| formula | symmetry | theory | phonon contribution to the electrical resistivity at 77 K (Ziman formula) [uOhm cm] |
|---|---|---|---|
| ZrTaN | P4/nmm | the Boltzmann equation for a metal (r2SCAN, scaled by Ziman's formula, with PBEsol's spin-orbit correction) | 2.55 |